First-principles data

Calculations on conduction electrons in TaAlCa₂O₆ [P2₁/c, no. 14] with HSE06+SOC yield a peak relaxation-time-normalized power factor at 300 K of 8.9 ×10¹⁰ W/(m K² s), a peak relaxation-time-normalized power factor at 600 K of 23 ×10¹⁰ W/(m K² s) and a peak relaxation-time-normalized power factor at 900 K of 31 ×10¹⁰ W/(m K² s).
With r2SCAN, we obtain for In₂ZrHf [P4/mmm, no. 123] a shear modulus of elasticity of 58.1 GPa, a Young modulus of 147 GPa, a Poisson's ratio σ of 0.26, a crystal density of 9.58 g cm⁻³, a B of 104 GPa and an elastic anisotropy (universal index) of 0.68.
With r2SCAN with HSE06 band edges, we obtain for a Cd vacancy in CdCu₂GeSe₃S [Cm, no. 8] (in the growth that favours it most) an energy of defect formation with the Fermi level at the gap centre of 1.10 eV.
Calculations on AgRu₂La₆ [C2/m, no. 12] with r2SCAN yield a bulk modulus B_0 of 43 GPa.